Formula	Space group	Method	Result
SrIr2As2	P3221, no. 154	r2SCAN	hole mass (in the ab plane) 0.75 m_e; hole mass (along c) 0.40 m_e
C23H27BrO4	P1, no. 1	r2SCAN+rVV10	hole mass (along a) 4.4 m_e; hole mass (at 20° from b) 23 m_e